Computed values

[r²SCAN] ScFe₄B₄ (space group P2₁/m): Sc 3d partial density of states at the Fermi level per eV per Sc atom = 0.45, Fe 3d partial density of states at the Fermi level per eV per Fe atom = 0.77, B 2p partial density of states at the Fermi level per eV per B atom = 0.13
[DD-PBE0] LuWN₃ (space group Pm): calculated energy band gap = 1.44 eV
[r²SCAN] MnAu₃Cu₄ (space group Pmma): electronic DOS in a window of about ±0.4 eV centered on the Fermi energy = 0.324 states/eV per atom, DOS spin polarization near EF = -13.12 %, max. atomic spin moment ms = 4.206 μB
[r²SCAN] Ir₄Cu (space group P3̄m1): bulk modulus B = 321 GPa
[r²SCAN] ScCo3Ge2 (space group C2/m): average Bader charge of Sc = 1.62 e, average Bader charge of Co = -0.21 e, average Bader charge of Ge = -0.50 e
[r²SCAN+rVV10] Er(OH)2Cl (space group P21/m), at 300 K: κph ∥ a = 5.0 W m-1 K-1, lattice contribution to the b-axis thermal conductivity = 8.2 W m-1 K-1, lattice thermal conductivity along [001] = 3.3 W m-1 K-1
[HSE06] δ-tungsten carbide, W 4f7/2 photoelectron line: binding energy with respect to EF = 31.32 eV
[r²SCAN+SOC] Zn₂SnSiAs₄ (space group I4̄2m), electron carriers (remark: The undoped crystal's own electrons and holes change the coefficient by 10 μV/K or more up to 10¹⁸ per cm³ at 600 K and up to 10¹⁹ at 900 K, and the second set's often at heavier doping and lower temperature too. Those values hang on the gap, and on giving electrons and holes the same relaxation time. r2SCAN usually makes a gap too narrow. HSE06 gives these bands a gap of 0.69 eV): Seebeck coefficient at 900 K and a carrier concentration of 1e+18 cm⁻³ = -132 μV K⁻¹, Seebeck coefficient at 900 K and a carrier concentration of 1e+19 cm⁻³ = -226 μV K⁻¹, Seebeck coefficient at 900 K and a carrier concentration of 1e+20 cm⁻³ = -143 μV K⁻¹